PtRb2Cs2O4 in C2/m was studied in r2SCAN meta-GGA, where its formation energy equals -1.23 eV atom⁻¹. Within r2SCAN+D4, BiLi2KS4 in I-42m (remark: doubtful: it includes the strain energy of another functional's geometry) is found to have a formation energy of -0.94 eV atom⁻¹. Within r2SCAN meta-GGA, lithium orthoniobate in C2/m is found to have a formation energy of -2.56 eV atom⁻¹. Within r2SCAN meta-GGA, Nb3Ta2BaRbO9 in P4mm is found to have a formation energy of -2.72 eV atom⁻¹. Ti3MgN4 in Cmmm was studied in r2SCAN meta-GGA, where its formation energy equals -1.77 eV atom⁻¹. Within r2SCAN+rVV10, SnTa2S4Se2 in P3m1 (remark: doubtful: it includes the strain energy of another functional's geometry) is found to have a formation energy of -0.80 eV atom⁻¹. NaHgScBr6 in P-31c was studied in r2SCAN+rVV10, where its formation energy equals -1.42 eV atom⁻¹. Mg2LaBa in P4/mmm was studied in DFT (PBEsol), where its formation energy equals -0.02 eV atom⁻¹. Within r2SCAN meta-GGA, Ga4AgPtY2 in Amm2 is found to have a formation energy of -0.76 eV atom⁻¹. Pt3Pd3Nb2 in C222 was studied in HSE06 hybrid DFT, where its formation energy equals -0.70 eV atom⁻¹. ordered Hf0.5Zr0.5O2 in P21/c was studied in r2SCAN meta-GGA, where its formation energy equals -3.72 eV atom⁻¹. MoLaSr2O6 in P21/c was studied in r2SCAN+U, where its formation energy equals -2.98 eV atom⁻¹. Within DFT-LDA, AgCa3Sr in Pm-3m is found to have a formation energy of -0.08 eV atom⁻¹. C7H15NO5 in P21 was studied in r2SCAN+rVV10, where its formation energy equals -0.54 eV atom⁻¹. Within r2SCAN meta-GGA, a random alloy of TaCrAlC in P63/mmc is found to have a formation energy of -0.30 eV atom⁻¹. Within r2SCAN meta-GGA, Pd12Mn3Hf in P4/mmm is found to have a formation energy of -0.50 eV atom⁻¹. GaZn6Ag6 in P6/mmm was studied in r2SCAN meta-GGA, where its formation energy equals 0.01 eV atom⁻¹. Within r2SCAN meta-GGA, MoNb7 in P4/mmm is found to have a formation energy of -0.03 eV atom⁻¹. Hg2Cd4Se4TeS in Cm was studied in PET-MAD-S 1.6 (machine-learned potential), where its formation energy equals -0.57 eV atom⁻¹. Fe25Pr4Dy in Cmmm was studied in DFT (PBE), where its formation energy equals 0.04 eV atom⁻¹. RbTbO2 in R-3m was studied in r2SCAN meta-GGA, where its formation energy equals -2.95 eV atom⁻¹. Within HSE06 hybrid DFT, Al3AgTi2 in P63/mmc (remark: doubtful: it includes the strain energy of another functional's geometry) is found to have a formation energy of -0.33 eV atom⁻¹. Within r2SCAN meta-GGA, NbPdGa in I4mm is found to have a formation energy of -0.47 eV atom⁻¹. Within r2SCAN+U, PuFr2O2Br4 in P21/c is found to have a formation energy of -2.02 eV atom⁻¹.